First-principles data

| Compound | Symmetry | Case | Theory | Remark | Result | experiment |
|---|---|---|---|---|---|---|
| Ga$_4$As$_3$P(100) | P-43m | terminated by half a layer of Ga over 2 As, from the bulk band edges | HSE | - | surface EA 3.3 eV | - |
| Ba$_4$VN$_4$ | P-1 | positive charge carriers (holes) | r2SCAN with spin–orbit coupling | The undoped crystal's own electrons and holes change the coefficient by 10 μV/K or more up to 10¹⁹ per cm³ at 300 K, up to 10²⁰ at 600 K and up to 10²⁰ at 900 K, and the second set's often at heavier doping and lower temperature too. Those values, of which some even have their sign reversed, hang on the gap, and on giving electrons and holes the same relaxation time. r2SCAN usually makes a gap too narrow. HSE06 gives these bands a gap of 0.36 eV | absolute Seebeck coefficient S(T = 300 K) at doping level N = 1e+18 cm⁻³ 29 uV/K; absolute Seebeck coefficient S(T = 300 K) at doping level N = 1e+19 cm⁻³ 298 uV/K; absolute Seebeck coefficient S(T = 300 K) at doping level N = 1e+20 cm⁻³ 182 uV/K; absolute Seebeck coefficient S(T = 300 K) at doping level N = 1e+21 cm⁻³ 34 uV/K | - |
| SnGe | P63mc | (10-10) surface, ending in SnGe over SnGe | r²SCAN | - | mean tensile surface stress (τ$_{11}$ + τ$_{22}$)/2 0.4 N/m | - |
| Mo$_3$Cu | P2/m | - | GGA-PBEsol | without LO-TO splitting | highest-frequency Γ mode without LO–TO splitting 239 cm⁻¹ | - |
| TiZnFr₂S₄ | Fddd, #70 | - | r2SCAN+rVV10 | - | mean net atomic charge of Fr from Bader analysis 0.84 e; mean net atomic charge of Zn from Bader analysis 0.87 e; mean net atomic charge of Ti from Bader analysis 1.77 e; mean net atomic charge of S from Bader analysis -1.08 e | - |
| ZrSn$_2$ | Fddd | - | r²SCAN | - | pressure coefficient of the highest-frequency mode 3.5 cm-1/GPa; Grüneisen parameter γ$_i$ of the highest-wavenumber mode 1.48; lowest mode gamma of vibrations at 50 cm-1 or higher 0.9; bulk modulus B 92 GPa | - |
| CaSbAsO6 | P-31c | - | r2SCAN with spin–orbit coupling | - | r2SCAN band gap with spin-orbit coupling 3.93 eV | - |
| MgFeRuP$_2$ | I-4m2 | - | r²SCAN | - | magnetic moment 0.0 μ_B/atom | - |
| cubic spinel ZnAl$_2$S$_4$ | - | Mg$_{\mathrm{Al}}$, under the most favorable growth conditions for the defect | r2SCAN with HSE06 band edges | further charges may be stable | formation energy at the VBM for charge state 0 1.52 eV; formation energy at the VBM for charge state -1 1.95 eV | - |
| cubic SrCl$_2$ | - | - | r2SCAN and r2SCAN+rVV10 | - | electronic part of the relative permittivity (ε$_{el}$) 2.79; vibrational part of the static dielectric constant 4.17; RI 1.67; refractive index anisotropy (Δn) 0.000; sub-gap reflectivity R 0.063; α$_e$ 7.50 Å³ per formula unit | electronic permittivity = 2.72 (fluorite, low temperature), refractive index = 1.6 |
| Rb$_2$CuAuC$_4$ | P4/mmm | superlattice period 1 + 1 | r²SCAN | doubtful: differences from other cells or methods may come from unequal k-meshes, smearings or other settings | R(589 nm) 17.84 % | - |
| PbTh(AsO4)2 | C2/m | - | r²SCAN | - | O 2p orbital occupancy per atom 4.9; occupied O 2p band center relative to the valence band maximum -2.27 eV | - |
| Ge4Te4SSe3 | Cm | - | rVV10 | - | lowest ω$_{opt}$(Γ) (< 0 if imaginary) -28.05 cm⁻¹ | - |
| NbV$_2$Si$_6$ | C222 | - | r²SCAN | - | average volume per atom 13 Å³/atom | - |
| Mg$_2$CdZnTe$_4$ | Pmm2 | - | PET-MAD-S 1.6 (machine-learned potential) | - | E$_{form}$ -0.8 eV/atom | - |
| Ca$_2$Ga$_3$Sn | Cm | - | r²SCAN | - | bulk modulus 51 GPa | - |
| Pu$_2$TcH$_6$ | Fm-3m | - | HSE | - | theoretical bandgap 0.0 eV | - |
| Ga2B5N6P | R3m | - | PET-MAD-S 1.6 (machine-learned potential) | - | bulk modulus 259 GPa | - |
| La$_2$AgInTe$_5$ | Cmc2$_1$ | - | HSE | - | theoretical E$_g$^dir 1.26 eV; theoretical band gap with SOC 1.00 eV; theoretical direct band gap with SOC 1.02 eV | - |
| PdSeO$_3$ | C2/m | - | r2SCAN with spin–orbit coupling | The undoped crystal's own electrons and holes change the coefficient by 10 μV/K or more up to 10¹⁸ per cm³ at 600 K and up to 10¹⁹ at 900 K, and the second set's often at heavier doping and lower temperature too. Those values, of which some even have their sign reversed, hang on the gap, and on giving electrons and holes the same relaxation time. r2SCAN usually makes a gap too narrow. HSE06 gives these bands a gap of 2.18 eV | σ/τ (undoped, 600 K) 0.011 ×10¹⁸ per Ω m s; σ/τ (undoped, 900 K) 0.18 ×10¹⁸ per Ω m s | - |
| Mg$_3$PdCu$_2$In$_3$ | P-62m | - | r²SCAN | - | DOS at E$_F$ 0.32 per eV per atom | - |
| CuMgNi2O4 | C2/m | - | r2SCAN+U | - | bulk modulus 185 GPa | - |
| ZnGaPS | R3m | - | Boltzmann equation in r2SCAN | - | fraction of the phonon thermal conductivity carried by interband tunneling at 300 K (r2SCAN BTE) 0.32 %; κ$_{ph}$ anisotropy ratio (max/min, 300 K, r2SCAN-BTE) 1.09; lattice contribution to the thermal conductivity along the least conducting axis at 300 K, calculated by solving the BTE with the r²SCAN functional 30.35 W m-1 K-1; mean relative spectral width of the phonon modes at 300 K from Boltzmann transport theory at the r²SCAN level 1.22 %; average lattice thermal conductivity at 300 K (r2SCAN) 31.24 W m-1 K-1 | - |
| BiS$_2$(010) | C2/m | terminated by BiS$_2$ over BiS$_2$ | r2SCAN+rVV10 | - | theoretical surface band gap 1.17 eV | - |
| C$_2$HCuN$_4$O$_2$ | P2$_1$2$_1$2$_1$ | - | r2SCAN+rVV10 | - | shortest C–H bond length 1.08 Å; shortest O–N bond length 1.23 Å; shortest C–N bond length 1.33 Å; shortest Cu–N bond length 1.89 Å | - |
| CaPdZnGe$_2$ | I-4m2 | - | r²SCAN | - | DOS at E$_F$ 0.29 per eV per atom | - |
| Pm-3m SrTiO$_3$(100) covered by Fm-3m KF(100), lattice match 3 | - | - | r2SCAN+rVV10 with HSE06 band edges | - | valence band offset of KF with respect to SrTiO$_3$ -3.01 eV; conduction band offset of KF with respect to SrTiO$_3$ 2.06 eV | - |
| TaNiCuSi$_2$ | I-4m2 | - | SevenNet-0 (machine-learned potential) | - | lowest ω$_{opt}$(Γ) (< 0 if imaginary) 40.09 cm⁻¹ | - |
| Cu$_2$ZnF$_8$ | P4/mcc | - | r²SCAN | - | Cu quadrupolar coupling magnitude 128 MHz; highest Cu NQR frequency 64.0 MHz; electric field gradient V$_{zz}$ at F 20.5 ×10²¹ V/m²; η$_Q$(F) 0.28 | - |
| Cd$_5$Hg$_2$S$_6$Se | Imm2 | uniaxial ε_[100] = +2%, ε$_⊥$ = 0 | r²SCAN | - | lowest ω$_{opt}$(Γ) (< 0 if imaginary) 19.85 cm⁻¹ | - |
| Ca$_2$N$_2$H | C2/c | cell parameters taken from Ba$_2$N$_2$H | r²SCAN | without LO-TO splitting | highest-frequency Γ mode without LO–TO splitting 1179 cm⁻¹ | - |
| C24H24N6O8S2Zn | P-1 | - | r2SCAN+rVV10 | - | effective mass of electrons 6.10 m_e | - |